DFT results

With r2SCAN + SOC, we obtain for C$_{20}$H$_{10}$Cl$_2$N$_2$ [C2/c] an E$_g$ (r2SCAN+SOC) of 1.79 eV.

With DFT-r2SCAN, we obtain for intermetallic Ir$_2$PdAl$_8$ [Immm] a D(E$_F$) with spin-orbit interaction of 0.24 per eV per atom.

Calculations on LiBiSe$_2$ (lithium bismuth selenide) [R$\bar{3}$m] with DFT-r2SCAN yield a density of states effective mass for electrons of 0.29 mₑ, an effective density of states in the conduction band at 300 K of 4e+18 cm^-3, a spacing of the two lowest CBs of 1.01 eV, a hole effective mass m$_p$* of 0.87 mₑ, a hole density-of-states effective mass of 1.6 mₑ and an effective density of states in the valence band at 300 K of 5.2e+19 cm^-3.

Calculations on intermetallic La$_5$Ga$_4$ [C2/m] with DFT-r2SCAN yield a Drude plasma frequency of 1.99 eV, a root-mean-square Fermi velocity of 2.38 ×10⁵ m/s, a product of resistivity and mean free path of 32.6 ×10⁻¹⁶ Ω m², a minimum plasma frequency of 1.58 eV, a maximum plasma frequency of 2.18 eV and a ρλ product along the best axis of 28.0 ×10⁻¹⁶ Ω m².

With SOGGA, we obtain for In4GaAsSb4 [Imm2] a V/N of 31.7 Å3/atom.

Calculations on double perovskite Sr$_2$CaIrO$_6$ with DFT-r2SCAN yield a m*$_h$,b of 2.2 mₑ, an effective mass of holes at 2° to the a-axis of 2.7 mₑ and a hole effective mass at 2° from the c* axis of 39 mₑ.

With DFT-r2SCAN, we obtain for Mn$_2$TiSe$_4$ (manganese titanium selenide) [Cm] a shortest Ti–Se distance of 2.48 angstrom and a shortest Mn–Se distance of 2.58 angstrom.

With DFT-r2SCAN, we obtain for Sr$_3$CaPtO$_6$ (strontium calcium platinum oxide) [R$\bar{3}$c] a C11 of 182 GPa, a C12 of 73.9 GPa, a C13 of 67.2 GPa, a C33 of 239 GPa, a C44 of 67.4 GPa and a C14 of 7.7 GPa.